1. Cu4 Ni4 Ru1 (I4/mmm): r²SCAN+rVV10 (remark: another spin order may be lower) net magnetic moment 4.45 μB/formula unit
2. Fe2 Li1 Na1 O4 (P2/m): GGA-PBE (remark: another spin order may be lower) net magnetic moment 5.99 μB/formula unit
3. Ni1 Te4 Zr2 (C2/m): r2SCAN meta-GGA net magnetic moment 0.00 μB/formula unit
4. Al6 Ni3 Os2 (Immm): r2SCAN meta-GGA net magnetic moment 0.00 μB/formula unit
5. Ag1 B1 Be1 O3 (P1): r²SCAN+rVV10 net magnetic moment 0.00 μB/formula unit
6. hexagonal FeTe (P63/mmc): MS2 (remark: other calculations of this phase find no net moment) net magnetic moment 1.37 μB/formula unit
7. Br6 K2 Ni1 (C2/m): r²SCAN+rVV10 net magnetic moment 0.00 μB/formula unit
8. Hf4ZrN6 (Cmcm): r2SCAN meta-GGA net magnetic moment 0.00 μB/formula unit